DFT results

- V2CN (space group R-3m): PBEsol cell volume V (hexagonal axes, 12 atoms) 103.6 Å³